Computed values

We ran r2SCAN meta-GGA on nitrogen in copper at 600 K and found that its GB segregation free energy is -0.605 eV, its GB segregation energy at the energetically preferred site is -0.872 eV and its solute misfit volume is 9.88 Å^3.
When vanadium in rhodium at 800 K is calculated with r2SCAN meta-GGA, the GB segregation free energy is -0.220 eV, the GB segregation energy at the energetically preferred site is -0.268 eV and the solute misfit volume is -0.962 Å^3.
When niobium in molybdenum at 500 K is calculated with r2SCAN meta-GGA, the GB segregation free energy is -0.137 eV, the GB segregation energy at the energetically preferred site is -0.339 eV and the solute misfit volume is 2.047 Å^3.